We ran r2SCAN+rVV10 on Ba2Rh2GeSi [P4mm, No. 99] and found that its interband ε2 (3 eV) is 12 and its interband ε2 (5 eV) is 4.6. We ran DFT-r2SCAN on Sr2Cu3Zn2 [C2/m, No. 12] and found that its interband ε2 (0.5 eV) is 52, its interband ε2 (0.75 eV) is 47, its interband ε2 (1 eV) is 34, its interband ε2 (1.25 eV) is 21, its interband ε2 (1.5 eV) is 12 and its interband ε2 (2 eV) is 7.7. We ran DFT-r2SCAN on SrNi12Si6 [R-3m] and found that its interband ε2 (0.5 eV) is 70, its interband ε2 (0.75 eV) is 48, its interband ε2 (1 eV) is 34, its interband ε2 (1.25 eV) is 25, its interband ε2 (1.5 eV) is 19 and its interband ε2 (2 eV) is 16. When CrFe4Pt [F-43m] is calculated with DFT-r2SCAN, the interband ε2 (0.5 eV) is 24, the interband ε2 (0.75 eV) is 56, the interband ε2 (1 eV) is 65, the interband ε2 (1.25 eV) is 39, the interband ε2 (1.5 eV) is 36 and the interband ε2 (2 eV) is 22. We ran DFT-r2SCAN on Mg6PtZn [I4/mmm] and found that its interband ε2 (0.5 eV) is 87, its interband ε2 (0.75 eV) is 46, its interband ε2 (1 eV) is 49, its interband ε2 (1.25 eV) is 47, its interband ε2 (1.5 eV) is 34 and its interband ε2 (2 eV) is 16. When Mg2Au9Zn3 [C222] is calculated with DFT-r2SCAN, the interband ε2 (3 eV) is 5.3 and the interband ε2 (5 eV) is 4.6. We ran DFT-r2SCAN on Ba2MgZn [Fm-3m, No. 225] and found that its interband ε2 (3 eV) is 6.8 and its interband ε2 (5 eV) is 1.7. We ran DFT-r2SCAN on WCr2Al [Fm-3m] and found that its interband ε2 (0.5 eV) is 27, its interband ε2 (0.75 eV) is 25, its interband ε2 (1 eV) is 26, its interband ε2 (1.25 eV) is 21, its interband ε2 (1.5 eV) is 20 and its interband ε2 (2 eV) is 18. When Mg2ZrZn3 [P4/mmm, No. 123] is calculated with DFT-r2SCAN, the interband ε2 (3 eV) is 18 and the interband ε2 (5 eV) is 3.4. When Y4SnSe2S [Imma, No. 74] is calculated with r2SCAN+rVV10, the interband ε2 (3 eV) is 7.9 and the interband ε2 (5 eV) is 6.8. We ran DFT-r2SCAN on Mg5Rh2Ir [I4/mmm, No. 139] and found that its interband ε2 (0.5 eV) is 71, its interband ε2 (0.75 eV) is 59, its interband ε2 (1 eV) is 46, its interband ε2 (1.25 eV) is 27, its interband ε2 (1.5 eV) is 21 and its interband ε2 (2 eV) is 19. We ran DFT-r2SCAN on Rh5B4 [P63/mmc] and found that its interband ε2 (3 eV) is 16 and its interband ε2 (5 eV) is 10. We ran DFT-r2SCAN on SrBe13 [Fm-3c, No. 226] and found that its interband ε2 (3 eV) is 11 and its interband ε2 (5 eV) is 10. We ran DFT-r2SCAN on Pt3Sn2Ge2 [C2/m, No. 12] and found that its interband ε2 (3 eV) is 16 and its interband ε2 (5 eV) is 8.4. We ran DFT-r2SCAN on Sc6Rh7Ga16 [Fm-3m, No. 225] and found that its interband ε2 (3 eV) is 11 and its interband ε2 (5 eV) is 11. We ran DFT-r2SCAN on La2Pt3CuSn4 [P-4m2, No. 115] and found that its interband ε2 (0.5 eV) is 44, its interband ε2 (0.75 eV) is 29, its interband ε2 (1 eV) is 21, its interband ε2 (1.25 eV) is 19, its interband ε2 (1.5 eV) is 15 and its interband ε2 (2 eV) is 16.